Simulation summary

* CeLi$_8$O$_6$ [R-3]: DFT (PBEsol) volume of the conventional unit cell (hexagonal axes, Z = 3) 431.9 Å³
* Lu$_2$Te$_3$ [C2/m]: r2SCAN+D4 unit cell volume (Z = 10) 1653 Å³